{"compound": "γ-Ge3N4", "space_group": "Fd-3m", "method": "LAK", "unit cell volume [Å³]": 569.0, "number of formula units Z": 8}
{"compound": "monoclinic SbIn₃Te₆", "space_group": "P2₁/m", "method": "SevenNet-l3i5+D3(BJ) (machine-learned potential)", "conventional cell volume (Z = 2) [Å³]": 637.9}
{"compound": "cubic Ir₃AgZn₄", "space_group": "Im-3m", "method": "r2SCAN meta-GGA", "cell volume V (16 atoms) [Å³]": 221.3, "volume per atom [Å³]": 13.83}
{"compound": "cubic Ta₂O₃Br₄", "space_group": "I4₁32", "method": "r2SCAN meta-GGA", "conventional cell volume (Z = 4) [Å³]": 1209}
{"compound": "CsKBe2Br6", "space_group": "Cm", "method": "MS1", "conventional cell volume [Å³]": 690.3, "number of atoms in the cell": 20}
{"compound": "cubic Rb₂HfF₆", "space_group": "Fm-3m", "method": "r²SCAN+rVV10", "unit cell volume (36 atoms) [Å³]": 647.6}
{"compound": "ZrSiCSn", "space_group": "P3m1", "method": "PET-MAD-S 1.6 (machine-learned potential)", "unit cell volume (Z = 2) [Å³]": 154.4}
{"compound": "cubic Ni₄Si₇P", "space_group": "P-43m", "method": "r2SCAN meta-GGA", "unit-cell volume [Å³]": 157.6, "number of formula units Z": 1}
{"compound": "RbCoF3", "space_group": "Pm-3m", "method": "vdW-DF-cx", "unit cell volume [Å³]": 69.35, "number of atoms in the cell": 5}
{"compound": "La3PdGa3Ge2", "space_group": "P-62m", "method": "DFT (PBEsol)", "unit-cell volume [Å³]": 197.3, "number of atoms in the cell": 9}
{"compound": "In3GaAs4", "space_group": "P-4m2", "method": "r²SCAN+SOC", "unit cell volume [Å³]": 216.0, "number of formula units Z": 1}
{"compound": "cubic MoO₂", "space_group": "Fd-3m", "method": "CHGNet 0.3.0 (machine-learned potential)", "cell volume (48 atoms) [Å³]": 726.9}
{"compound": "cubic IrGa", "space_group": "P2₁3", "method": "DFT (PBE)", "unit cell volume (8 atoms) [Å³]": 118.0}
{"compound": "rhombohedral Hf₂VMo₂", "space_group": "R-3m", "method": "DFT (PBEsol)", "unit cell volume (hexagonal axes, Z = 3) [Å³]": 252.7}
{"compound": "monoclinic La₄PdPt₃Si₄", "space_group": "Cc", "method": "DFT (PBEsol)", "volume of the unit cell (48 atoms) [Å³]": 1037, "volume per atom [Å³]": 21.60}
{"compound": "CaLa4Pt4", "space_group": "I4/m", "method": "r2SCAN meta-GGA", "unit cell volume (Z = 2) [Å³]": 532.3, "volume per atom [Å³]": 29.57}